crystal  symmetry  functional  result
BaAg2Zn  R3m  r2SCAN meta-GGA  Vzz(Ba) -6.66 ×10²¹ V/m²; asymmetry parameter of the electric field gradient at Ba 0.00; modulus of the barium nuclear quadrupole coupling e²Qq/h 38.0 MHz; highest ν_NQR(Ba) 19.0 MHz; Vzz(Zn) 7.14 ×10²¹ V/m²; asymmetry parameter of the electric field gradient at Zn 0.00
Sc6Ru5Ga  Immm  r2SCAN meta-GGA  Vzz(Ga) 2.06 ×10²¹ V/m²; asymmetry parameter of the electric field gradient at Ga 0.03; modulus of the gallium nuclear quadrupole coupling e²Qq/h 8.52 MHz; highest ν_NQR(Ga) 4.26 MHz
La3GeSb  Cmcm  r2SCAN+rVV10  Vzz(Ge) 5.33 ×10²¹ V/m²; asymmetry parameter of the electric field gradient at Ge 0.05; modulus of the germanium nuclear quadrupole coupling e²Qq/h 25.3 MHz; highest ν_NQR(Ge) 4.21 MHz; Vzz(Sb) -7.84 ×10²¹ V/m²; asymmetry parameter of the electric field gradient at Sb 0.52
Mg14NiGa  Amm2  r2SCAN meta-GGA  Vzz(Ni) -0.72 ×10²¹ V/m²; asymmetry parameter of the electric field gradient at Ni 0.26; modulus of the nickel nuclear quadrupole coupling e²Qq/h 2.84 MHz; highest ν_NQR(Ni) 1.44 MHz; Vzz(Ga) -1.97 ×10²¹ V/m²; asymmetry parameter of the electric field gradient at Ga 0.85
KSnVSe4  Pm  r2SCAN+rVV10  Vzz(K) -2.02 ×10²¹ V/m²; asymmetry parameter of the electric field gradient at K 0.67; modulus of the potassium nuclear quadrupole coupling e²Qq/h 2.94 MHz; highest ν_NQR(K) 1.57 MHz; Vzz(Sn) 2.16 ×10²¹ V/m²; asymmetry parameter of the electric field gradient at Sn 0.20
CaPdGaGe2  I-4m2  r2SCAN meta-GGA  Vzz(Ca) 0.24 ×10²¹ V/m²; asymmetry parameter of the electric field gradient at Ca 0.00; modulus of the calcium nuclear quadrupole coupling e²Qq/h 0.232 MHz; highest ν_NQR(Ca) 0.050 MHz; Vzz(Pd) -3.30 ×10²¹ V/m²; asymmetry parameter of the electric field gradient at Pd 0.00
SrY2Ge2  P4/mbm  r2SCAN meta-GGA  Vzz(Ge) 11.1 ×10²¹ V/m²; asymmetry parameter of the electric field gradient at Ge 0.32; modulus of the germanium nuclear quadrupole coupling e²Qq/h 52.7 MHz; highest ν_NQR(Ge) 8.72 MHz
RaAl2Sb2O7  R32  r2SCAN meta-GGA  Vzz(Sb) -34.5 ×10²¹ V/m²; asymmetry parameter of the electric field gradient at Sb 0.00; modulus of the antimony nuclear quadrupole coupling e²Qq/h 452 MHz; highest ν_NQR(Sb) 136 MHz
CsSrVBr6  P312  r2SCAN+U+rVV10  Vzz(Cs) -4.58 ×10²¹ V/m²; asymmetry parameter of the electric field gradient at Cs 0.00; modulus of the cesium nuclear quadrupole coupling e²Qq/h 0.380 MHz; highest ν_NQR(Cs) 0.081 MHz; Vzz(Sr) 3.36 ×10²¹ V/m²; asymmetry parameter of the electric field gradient at Sr 0.00
MgNi6ZnN2  Fm-3m  r2SCAN meta-GGA  Vzz(Mg) 0.00 ×10²¹ V/m²; Vzz(Ni) 3.61 ×10²¹ V/m²; asymmetry parameter of the electric field gradient at Ni 0.02; modulus of the nickel nuclear quadrupole coupling e²Qq/h 14.1 MHz; highest ν_NQR(Ni) 7.07 MHz; Vzz(Zn) 0.00 ×10²¹ V/m²
ScMg2Co  P4mm  r2SCAN meta-GGA  Vzz(Sc) 1.27 ×10²¹ V/m²; asymmetry parameter of the electric field gradient at Sc 0.00; modulus of the scandium nuclear quadrupole coupling e²Qq/h 6.77 MHz; highest ν_NQR(Sc) 1.45 MHz; Vzz(Co) 2.74 ×10²¹ V/m²; asymmetry parameter of the electric field gradient at Co 0.00
Ca5Cu2In  I4/mcm  r2SCAN meta-GGA  Vzz(Cu) -2.41 ×10²¹ V/m²; asymmetry parameter of the electric field gradient at Cu 0.46; modulus of the copper nuclear quadrupole coupling e²Qq/h 12.8 MHz; highest ν_NQR(Cu) 6.65 MHz; Vzz(In) 1.21 ×10²¹ V/m²; asymmetry parameter of the electric field gradient at In 0.00